Calculated properties

formula; symmetry; method; lowest optical phonon at the zone centre (negative if imaginary) [cm⁻¹]
rutile MoO2; -; MACE-MPA-0 (machine-learned potential); 122.2
Sc3As2S; P-3m1; PET-OMAD-S (machine-learned potential); 123.3